| formula | symmetry | functional | result |
|---|---|---|---|
| Pr2Zr2O7 | Fd-3m | DFT-r2SCAN | one-dimensional rms displacement of Pr atoms at 298 K 0.087 Å; one-dimensional rms displacement of Zr atoms at 298 K 0.061 Å; one-dimensional rms displacement of O atoms at 298 K 0.080 Å |
| Zr5Sn4 | P6_3/mcm, #193 | DFT-r2SCAN | one-dimensional rms displacement of Zr atoms at 298 K 0.074 Å; one-dimensional rms displacement of Sn atoms at 298 K 0.074 Å |
| CoIn2O4 | Fd-3m, #227 | r²SCAN+U | one-dimensional rms displacement of Co atoms at 298 K 0.074 Å; one-dimensional rms displacement of In atoms at 298 K 0.068 Å; one-dimensional rms displacement of O atoms at 298 K 0.075 Å |
| Ag2MgSiSe4 | I-42m, #121 | r²SCAN+rVV10 | one-dimensional rms displacement of Ag atoms at 298 K 0.208 Å; one-dimensional rms displacement of Mg atoms at 298 K 0.146 Å; one-dimensional rms displacement of Si atoms at 298 K 0.110 Å; one-dimensional rms displacement of Se atoms at 298 K 0.141 Å |
| NiCo5O12 | P-1, #2 | r²SCAN+U+rVV10 | one-dimensional rms displacement of Ni atoms at 298 K 0.064 Å; one-dimensional rms displacement of Co atoms at 298 K 0.067 Å; one-dimensional rms displacement of O atoms at 298 K 0.077 Å |
| monoclinic double perovskite Lu2NiMnO6 | - | r²SCAN+U | one-dimensional rms displacement of Lu atoms at 298 K 0.064 Å; one-dimensional rms displacement of Ni atoms at 298 K 0.060 Å; one-dimensional rms displacement of Mn atoms at 298 K 0.053 Å; one-dimensional rms displacement of O atoms at 298 K 0.072 Å |
| quadruple perovskite LaMn3Cr4O12 | - | r²SCAN+U | one-dimensional rms displacement of La atoms at 298 K 0.059 Å; one-dimensional rms displacement of Mn atoms at 298 K 0.070 Å; one-dimensional rms displacement of Cr atoms at 298 K 0.052 Å; one-dimensional rms displacement of O atoms at 298 K 0.070 Å |
| Fe2Co3Ge | P-3m1, #164 | DFT-r2SCAN | one-dimensional rms displacement of Fe atoms at 298 K 0.061 Å; one-dimensional rms displacement of Co atoms at 298 K 0.062 Å; one-dimensional rms displacement of Ge atoms at 298 K 0.064 Å |
| Ba4HfO6 | R-3c, #167 | DFT-r2SCAN | one-dimensional rms displacement of Ba atoms at 298 K 0.096 Å; one-dimensional rms displacement of Hf atoms at 298 K 0.070 Å; one-dimensional rms displacement of O atoms at 298 K 0.099 Å |
| La2Be2O5 | C2/c, #15 | DFT-r2SCAN | one-dimensional rms displacement of La atoms at 298 K 0.075 Å; one-dimensional rms displacement of Be atoms at 298 K 0.074 Å; one-dimensional rms displacement of O atoms at 298 K 0.089 Å |
| Ca3CuRhO6 | C2/c, #15 | DFT-r2SCAN | one-dimensional rms displacement of Ca atoms at 298 K 0.081 Å; one-dimensional rms displacement of Cu atoms at 298 K 0.078 Å; one-dimensional rms displacement of Rh atoms at 298 K 0.059 Å; one-dimensional rms displacement of O atoms at 298 K 0.088 Å |
| Pd2Sn | Pnma, #62 | DFT-r2SCAN | one-dimensional rms displacement of Pd atoms at 298 K 0.102 Å; one-dimensional rms displacement of Sn atoms at 298 K 0.095 Å |
| MgCd3S4 | P-43m, #215 | r²SCAN+rVV10 | one-dimensional rms displacement of Mg atoms at 298 K 0.122 Å; one-dimensional rms displacement of Cd atoms at 298 K 0.133 Å; one-dimensional rms displacement of S atoms at 298 K 0.118 Å |
| ScRh3C | Pm-3m, #221 | DFT-r2SCAN | one-dimensional rms displacement of Sc atoms at 298 K 0.077 Å; one-dimensional rms displacement of Rh atoms at 298 K 0.076 Å; one-dimensional rms displacement of C atoms at 298 K 0.070 Å |